{"formula": "Nb₅WMo₆", "sg": "Immm", "xc": "r²SCAN", "ΔEf [eV per atom]": -0.1}
{"formula": "Na₆CrO₄(O₂)₂", "sg": "P2₁/c", "xc": "r²SCAN", "ΔEf [eV per atom]": -1.5}
{"formula": "InAlPSb", "sg": "P21/m", "case": "+2% biaxial strain in the (001) plane", "xc": "SG4", "average DOS within approximately ±0.2 eV of the Fermi level [states/eV per atom]": 0.341}
{"formula": "SrAu₂O₄", "sg": "I4₁/a", "case": "Cl on the O site", "xc": "r²SCAN with HSE06 band edges", "(+1/0) charge transition level above the VBM [eV]": 2.36, "(+1/0) charge transition level below the CBM [eV]": 0.89, "(0/−1) charge transition level above the VBM [eV]": 2.72, "(0/−1) charge transition level below the CBM [eV]": 0.54}